{"formula": "glassy Zr28.2Sc6.2O65.6", "xc": "r2SCAN with HSE06's shift", "remark": "a learned potential made the glass", "calculated Tauc-plot optical bandgap [eV]": 5.13, "optical constant n at 633 nm": 2.182}
{"formula": "BaZn2As2O8", "sg": "P2_1/c", "case": "As_{Zn} defect, site 4e at 0.43 0.08 0.72, in the growth that favours it most", "xc": "r2SCAN with HSE06 band edges", "remark": "further charges may be stable", "formation energy in the +1 charge state with the Fermi level at the valence band maximum [eV]": -1.55}
{"formula": "Ta2Pb3O8", "sg": "R-3m", "case": "on the lattice of Ba3Ta2O8", "xc": "r²SCAN", "calculated band gap [eV]": 3.62}
{"formula": "AgScO2(01-12) (R-3m) with a W(100) (Im-3m) overlayer", "xc": "r2SCAN+rVV10 with HSE06 band edges", "remark": "this method failed a lab check: a barrier's change between two metals on one substrate", "φBn [eV]": 0.891, "φBp [eV]": 2.63}